Computed values

compound, symmetry, functional, unscreened intraband plasma energy [eV], lowest principal unscreened plasma frequency [eV], first (lowest) plasmon energy [eV], solar absorptivity of the opaque material [%], visible transmittance T_vis at a film thickness of 10 nm [%], width of the photon-energy range with hyperbolic dispersion [eV]
YCo₂Sb₂ (yttrium cobalt antimonide), I4/mmm, r2SCAN meta-GGA, 4.01, 3.63, 16.04, 50, 30, 0.00